Compound	Space group	measured	Functional	Remark	Result
chalcopyrite CdSnAs2	-	Debye temperature 234.4 K (T to 0 K)	r2SCANh	-	Debye temperature (Θ_D) 240 K
CaLaC	C2/m	-	r²SCAN	metallic, and in good metals electrons carry most of the heat	Debye temperature (Θ_D) 181 K; theoretical minimum κ_L 0.38 W/m·K